Simulation summary

According to DFT (r2SCAN), PdAgCsTe2 in #10 has a unit cell volume (5 atoms) of 157.7 Å³.

According to DFT (r2SCAN), ZnLiF3 in #161 has a unit-cell volume (hexagonal axes) of 306.0 Å³, a number of atoms in the cell of 30 and a volume per atom of 10.20 Å³.

At the GFN1-xTB (tight binding) level, Zr3SSe5 in #156 (remark: doubtful: it relaxed to a cell whose proportions differ from the given one's by over 8%) shows a cell volume (9 atoms) of 215.7 Å³.

At the r2SCAN+rVV10 level, Ga2BaSiS6 in #1 shows a volume of the conventional unit cell (Z = 1) of 226.9 Å³.

At the r2SCAN+rVV10 level, AuLiSe2 in #12 shows a unit cell volume of 173.3 Å³ and a number of formula units Z of 2.

According to DFT (PBE), ThRh2Be2 in I4/mmm has a unit cell volume (10 atoms) of 154.4 Å³.

According to DFT (r2SCAN), ZnCoHfSc in #99 has a unit cell volume of 67.99 Å³ and a number of formula units Z of 1.

At the MACE-MPA-0 (machine-learned potential) level, GaFe in #63 (remark: not the ground state; doubtful: it relaxed to a cell whose proportions differ from the given one's by over 8%) shows a unit-cell volume (Z = 4) of 107.2 Å³ and a volume per atom of 13.40 Å³.